| Compound | Space group | Method | 300 K lattice thermal conductivity (LTC) along a from the Peierls–Boltzmann equation using HSE06 [W/(m K)] | κL along b at 300 K (BTE, HSE06) [W/(m K)] | c-axis κl at T = 300 K obtained by solving the BTE at the HSE06 level [W/(m K)] | HSE06 BTE mean free path Λ50 at 50% thermal conductivity accumulation at 300 K [nm] | Isotropic average of κl at 300 K in the absence of isotopic disorder (HSE06 Boltzmann transport calculation) [W/(m K)] | Four-phonon scattering fraction for heat-carrying phonons at 300 K (BTE, HSE06) [%] |
|---|---|---|---|---|---|---|---|---|
| β′-MoO3 | P21/c | hybrid DFT (HSE06) | 7.51 | 3.08 | 3.64 | 4.1 | 4.80 | 15.0 |
| HfGeO4 | I41/a | hybrid DFT (HSE06) | 13.75 | 13.75 | 9.59 | 55.3 | 12.48 | 2.1 |
| CuHg₂BS₄ | I4̄ | hybrid DFT (HSE06) | 1.19 | 1.19 | 0.94 | 55.8 | 1.12 | 23.9 |
| Y₄N₂S₃ | C2/m | hybrid DFT (HSE06) | 6.67 | 13.37 | 7.01 | 54.5 | 8.96 | 6.1 |